Calculated properties

TiPd [P21/m] | PET-OMat-S (machine-learned potential) | unit cell volume (4 atoms) 62.79 Å³
Rb5NaSOTe [P4mm, #99] | TM | unit cell volume (Z = 1) 372.9 Å³
TaAsP [Cm, #8] | DFT-PBE | unit-cell volume (24 atoms) 412.5 Å³
B2 cobalt aluminide | DFT-PBE | unit cell volume 23.32 Å³ | number of formula units Z 1
Hf2Zr4CoSn2 [Amm2, #38] | DFT (r2SCAN) | unit cell volume (Z = 2) 380.0 Å³
HfCrNi6 [Pmm2] | DFT-PBEsol | conventional cell volume 92.47 Å³ | number of formula units Z 1
carbon disulphide (CS2) [P4_2/mnm, #136] | SCAN+rVV10 | unit-cell volume 155.3 Å³ | number of formula units Z 2 | volume per atom 25.89 Å³
hexagonal Li3Sb [P63/mmc] | DFT (LDA) | conventional cell volume 146.5 Å³ | number of formula units Z 2 | volume per atom 18.32 Å³
KNaO [F-43m, #216] | PET-OMAD-S (machine-learned potential) | unit-cell volume (Z = 4) 216.0 Å³
AgLa2O4 [I4/mmm] | DFT (r2SCAN) | cell volume (14 atoms) 213.5 Å³
InGa5As6 [P3m1, #156] | GFN1-xTB (tight binding) | cell volume V 290.2 Å³ | number of atoms in the cell 12
Y2TiAlO6 [Fm-3m, #225] | SevenNet-0 (machine-learned potential) | volume of the conventional unit cell 440.4 Å³ | number of atoms in the cell 40
CrMoF7 [P-1] | HSE06+D3 | volume of the unit cell (Z = 6) 724.7 Å³
Mn24ZrSi7O32F16 [Cm, #8] | r²SCAN+U | volume of the conventional unit cell 1957 Å³ | number of atoms in the cell 160 | volume per atom 12.23 Å³
PbGe2SeTe2 [P3m1, #156] | DFT (LDA) | unit cell volume 158.7 Å³ | number of formula units Z 1
orthorhombic LaYO3 [Pnma] | DFT (r2SCAN) | cell volume V (20 atoms) 305.1 Å³
ordered NaCl0.5Br0.5 [Amm2, #38] | DFT-PBEsol | cell volume V 206.0 Å³ | number of atoms in the cell 8
ZnGaAsS [R3m, #160] | hybrid DFT (HSE06) | cell volume V (hexagonal axes) 258.8 Å³ | number of formula units Z 3
ordered Hg0.625Zn0.375S0.875Se0.125 [P3m1, #156] | DFT-PBE | unit cell volume (16 atoms) 396.5 Å³
Heusler TaNi2Ga | DFT (LDA) | unit cell volume 200.7 Å³ | number of formula units Z 4 | volume per atom 12.54 Å³
Sc5FeN6 [P-3m1] | DFT-PBE (remark: doubtful) | unit cell volume 129.4 Å³ | number of atoms in the cell 12
Hf4Fe2Ga5 [P2/m, #10] | DFT (r2SCAN) | unit cell volume (Z = 1) 187.6 Å³
GaAl7N8 [Cm, #8] | CHGNet 0.3.0 (machine-learned potential) | unit cell volume 343.9 Å³ | number of formula units Z 2 | volume per atom 10.75 Å³
Pt2BiN3 [P2_1, #4] | DFT-PBEsol | conventional cell volume 181.2 Å³ | number of formula units Z 2
C18H10Se2 [P2_1/c, #14] | rVV10 | volume of the unit cell 641.6 Å³ | number of formula units Z 2 | volume per atom 10.69 Å³
NaCoRhF6 [P312, #149] | DFT (r2SCAN) | volume of the conventional unit cell 115.1 Å³ | number of atoms in the cell 9
Ta8C5 [R-3m, #166] | DFT-PBEsol | unit cell volume (hexagonal axes, Z = 3) 502.4 Å³
1T-PtS2 [P-3m1] | r²SCAN-L | cell volume V 61.26 Å³ | number of atoms in the cell 3
Ca3AgZn [P21/m] | DFT (r2SCAN) | unit cell volume (10 atoms) 291.8 Å³ | volume per atom 29.18 Å³
Rb [I4/mmm] | DFT-PBEsol | unit cell volume 173.0 Å³ | number of atoms in the cell 2
Pb2VO2F5 [P-1, #2] | DFT-PBE | unit cell volume (Z = 2) 305.6 Å³
SmRh6As4 [P-6m2, #187] | DFT (r2SCAN) | cell volume (11 atoms) 172.3 Å³ | volume per atom 15.66 Å³